Simulation summary

* TiGe3O8 (P2/m): PET-MAD-S 1.6 (machine-learned potential) unit cell volume (Z = 1) 115.1 Å³
* cubic VFeSb: GGA-PBEsol unit cell volume 189.6 Å³, number of atoms in the cell 12, volume per atom 15.80 Å³
* CdMgTiSe4 (I-4): GGA-PBEsol unit cell volume 371.2 Å³, number of atoms in the cell 14, volume per atom 26.51 Å³
* Al6PAs4Sb (P3m1): HSE unit cell volume 281.4 Å³, number of formula units Z 1, volume per atom 23.45 Å³